DFT results

| Formula | Space group | Functional | Remark | Result | experiment |
|---|---|---|---|---|---|
| CCuZr3 | Cmcm | DFT (r2SCAN) | metallic, and in good metals electrons carry most of the heat | electronic thermal conductivity by Wiedemann Franz at 300 K (PBEsol) 18 W/(m K); bulk over shear modulus 2.02; longitudinal sound speed 5.83 km/s; transverse sound speed 3.18 km/s; mean sound speed 3.55 km/s; Debye temperature 409 K; minimum lattice thermal conductivity 1.0 W/(m K) | - |
| Pb3Sr2 | P4/mbm | DFT (r2SCAN) | metallic, and in good metals electrons carry most of the heat | electronic thermal conductivity by Wiedemann Franz at 300 K 12 W/(m K); bulk over shear modulus 2.24; longitudinal sound speed 2.69 km/s; transverse sound speed 1.43 km/s; mean sound speed 1.59 km/s; Debye temperature 145 K; minimum lattice thermal conductivity 0.29 W/(m K) | - |
| Hf2NZn | R-3m | DFT (r2SCAN) | metallic, and in good metals electrons carry most of the heat | electronic thermal conductivity by Wiedemann Franz at 300 K 29 W/(m K); bulk over shear modulus 1.63; longitudinal sound speed 4.88 km/s; transverse sound speed 2.84 km/s; mean sound speed 3.15 km/s; Debye temperature 377 K; minimum lattice thermal conductivity 0.95 W/(m K) | - |
| fluorite-type NiSi2 | - | DFT (r2SCAN) | metallic, and in good metals electrons carry most of the heat | electronic thermal conductivity by Wiedemann Franz at 300 K 63 W/(m K); bulk over shear modulus 2.79; longitudinal sound speed 7.01 km/s; transverse sound speed 3.45 km/s; mean sound speed 3.87 km/s; Debye temperature 490 K; minimum lattice thermal conductivity 1.4 W/(m K) | - |
| Ti8AlC4 | I4/m | DFT (r2SCAN) | metallic, and in good metals electrons carry most of the heat | electronic thermal conductivity by Wiedemann Franz at 300 K 14 W/(m K); bulk over shear modulus 2.12; longitudinal sound speed 7.59 km/s; transverse sound speed 4.09 km/s; mean sound speed 4.56 km/s; Debye temperature 571 K; minimum lattice thermal conductivity 1.6 W/(m K) | - |
| Ni2TiAl | Fm-3m | DFT (r2SCAN) | metallic, and in good metals electrons carry most of the heat | electronic thermal conductivity by Wiedemann Franz at 300 K 17 W/(m K); bulk over shear modulus 2.54; longitudinal sound speed 6.58 km/s; transverse sound speed 3.34 km/s; mean sound speed 3.75 km/s; Debye temperature 481 K; minimum lattice thermal conductivity 1.4 W/(m K) | Debye temperature 411 K (Heusler) |
| La2NiPtZn4 | Amm2 | DFT (r2SCAN) | metallic, and in good metals electrons carry most of the heat | electronic thermal conductivity by Wiedemann Franz at 300 K 21 W/(m K); bulk over shear modulus 2.83; longitudinal sound speed 3.70 km/s; transverse sound speed 1.81 km/s; mean sound speed 2.04 km/s; Debye temperature 226 K; minimum lattice thermal conductivity 0.57 W/(m K) | - |
| B6NbTi2 | P6/mmm | DFT (r2SCAN) | metallic, and in good metals electrons carry most of the heat | electronic thermal conductivity by Wiedemann Franz at 300 K 130 W/(m K); bulk over shear modulus 1.08; longitudinal sound speed 10.7 km/s; transverse sound speed 6.89 km/s; mean sound speed 7.57 km/s; Debye temperature 1093 K; minimum lattice thermal conductivity 3.2 W/(m K) | - |
| Mg2Pt3Sc2 | R-3m | DFT (r2SCAN) | metallic, and in good metals electrons carry most of the heat | electronic thermal conductivity by Wiedemann Franz at 300 K 46 W/(m K); bulk over shear modulus 2.60; longitudinal sound speed 4.22 km/s; transverse sound speed 2.13 km/s; mean sound speed 2.38 km/s; Debye temperature 268 K; minimum lattice thermal conductivity 0.67 W/(m K) | - |
| La2PdRh | Amm2 | DFT (r2SCAN) | metallic, and in good metals electrons carry most of the heat | electronic thermal conductivity by Wiedemann Franz at 300 K 23 W/(m K); bulk over shear modulus 4.26; longitudinal sound speed 3.48 km/s; transverse sound speed 1.47 km/s; mean sound speed 1.66 km/s; Debye temperature 170 K; minimum lattice thermal conductivity 0.42 W/(m K) | - |
| Pd2Pt | P-3m1 | DFT (r2SCAN) | metallic, and in good metals electrons carry most of the heat | electronic thermal conductivity by Wiedemann Franz at 300 K 70 W/(m K); bulk over shear modulus 3.52; longitudinal sound speed 4.38 km/s; transverse sound speed 1.99 km/s; mean sound speed 2.24 km/s; Debye temperature 270 K; minimum lattice thermal conductivity 0.76 W/(m K) | - |
| LaPd5Sc4 | P4/mmm | DFT (r2SCAN) | metallic, and in good metals electrons carry most of the heat | electronic thermal conductivity by Wiedemann Franz at 300 K 41 W/(m K); bulk over shear modulus 2.98; longitudinal sound speed 4.62 km/s; transverse sound speed 2.22 km/s; mean sound speed 2.50 km/s; Debye temperature 279 K; minimum lattice thermal conductivity 0.71 W/(m K) | - |
| Ga7Ni2Y3 | Cmmm | DFT (r2SCAN) | metallic, and in good metals electrons carry most of the heat | electronic thermal conductivity by Wiedemann Franz at 300 K 23 W/(m K); bulk over shear modulus 1.69; longitudinal sound speed 5.05 km/s; transverse sound speed 2.90 km/s; mean sound speed 3.22 km/s; Debye temperature 365 K; minimum lattice thermal conductivity 0.87 W/(m K) | - |
| AgSiY2 | Amm2 | DFT (r2SCAN) | metallic, and in good metals electrons carry most of the heat | electronic thermal conductivity by Wiedemann Franz at 300 K 16 W/(m K); bulk over shear modulus 1.72; longitudinal sound speed 5.02 km/s; transverse sound speed 2.87 km/s; mean sound speed 3.19 km/s; Debye temperature 330 K; minimum lattice thermal conductivity 0.72 W/(m K) | - |